Computed values

* β-Li3N in P63/mmc: PBE+D4 unit cell volume (8 atoms) 67.75 Å³
* HfO2 in C2/m: PBE0 volume of the conventional unit cell (30 atoms) 392.1 Å³
* cubic IrZr in Pm-3m: optB86b-vdW unit-cell volume (2 atoms) 35.48 Å³
* hexagonal Cs2Mg3N2S in P6/mmm: DFT (LDA) cell volume 241.8 Å³, number of atoms in the cell 8
* orthorhombic FeNbTa in Imma: DFT-r2SCAN unit cell volume 186.4 Å³, number of atoms in the cell 12
* chalcopyrite silver aluminium diselenide in I-42d: DFT-r2SCAN unit cell volume 393.8 Å³, number of formula units Z 4, volume per atom 24.61 Å³
* W3GaC2 in P63/mmc: PET-OMAD-S (machine-learned potential) unit-cell volume (12 atoms) 145.8 Å³
* orthorhombic HfO8Ti2Zr in Cmm2: DFT-PBEsol volume of the conventional unit cell 274.6 Å³, number of formula units Z 2
* La5AgSn3 in P63/mcm: DFT-r2SCAN volume of the unit cell 573.5 Å³, number of atoms in the cell 18, volume per atom 31.86 Å³
* orthorhombic HfN5Ti4 in Immm: optB88-vdW unit-cell volume 201.4 Å³, number of formula units Z 2
* monoclinic chromous fluoride (CrF2) in P21/c: CHGNet 0.3.0 (machine-learned potential) cell volume V 81.95 Å³, number of atoms in the cell 6, volume per atom 13.66 Å³
* trigonal Ba3GaO9Sb2 in P-3m1: DFT-r2SCAN unit cell volume (15 atoms) 206.8 Å³
* tetragonal Ba4MgTe5 in I4/mmm: vdW-DF2 cell volume 880.8 Å³, number of formula units Z 2
* cubic Fe8Mn3Si5 in Pm-3m: MACE-MPA-0 (machine-learned potential) conventional cell volume (16 atoms) 171.4 Å³, volume per atom 10.71 Å³
* monoclinic AlCdClS2 in P2/m: r2SCAN+D3(BJ) unit cell volume 111.8 Å³, number of atoms in the cell 5
* tetragonal Al5Cu in I4/mcm: PET-MAD-S 1.6 (machine-learned potential) unit cell volume (Z = 4) 382.7 Å³
* hexagonal RuSc3Te2Y3 in P-62m: DFT-PBE volume of the unit cell (9 atoms) 221.8 Å³
* cubic InNiPdZn in F-43m: SOGGA11 unit cell volume 252.9 Å³, number of atoms in the cell 16
* tetragonal N2PdPu2 in I4/mmm: DFT-r2SCAN volume of the conventional unit cell 158.7 Å³, number of formula units Z 2, volume per atom 15.87 Å³
* monoclinic MoTi4 in P21/m: SevenNet-0 (machine-learned potential) (remark: doubtful: it relaxed to a cell whose proportions differ from the given one's by over 8%) unit cell volume 165.3 Å³, number of atoms in the cell 10
* tetragonal GeMn3 in I4/mmm: PET-OMat-S (machine-learned potential) cell volume (8 atoms) 97.90 Å³
* Li2HgPb in F-43m: r2SCAN+rVV10 volume of the unit cell 327.2 Å³, number of formula units Z 4
* BaCd2 in Imma: r2SCAN+rVV10 unit cell volume (12 atoms) 371.5 Å³, volume per atom 30.96 Å³
* tetragonal Au3Pd4Sc in I4/mmm: SevenNet-0 (machine-learned potential) volume of the conventional unit cell 267.9 Å³, number of atoms in the cell 16, volume per atom 16.75 Å³